We ran DFT (PBEsol) on ScFePt2 (C2/m) and found that its cell volume V (Z = 2) is 118.7 Å³.
When C11H15Cl2NO2 (P21) is calculated with r2SCAN+rVV10, the cell volume V (Z = 2) is 605.7 Å³.
When Al6N5As (P3m1) is calculated with DFT (PBE), the cell volume V (Z = 1) is 152.6 Å³.
We ran BEEF-vdW on cubic titanium disulfide and found that its cell volume V is 955.2 Å³ and its number of atoms in the cell is 48.
We ran EAM (force field) on Ta8Ag (I4/mmm) and found that its cell volume V is 326.1 Å³, its number of formula units Z is 2 and its volume per atom is 18.12 Å³.
We ran HSE06 hybrid DFT on Sr2Al2S5 (C2/c) and found that its cell volume V (Z = 8) is 1740 Å³.
When LuRbO2 (R-3m) is calculated with DFT (PBEsol), the cell volume V (hexagonal axes) is 219.8 Å³ and the number of atoms in the cell is 12.
We ran r2SCAN meta-GGA on Ba2MoN2 (P6_3/m) and found that its cell volume V is 696.0 Å³ and its number of atoms in the cell is 30.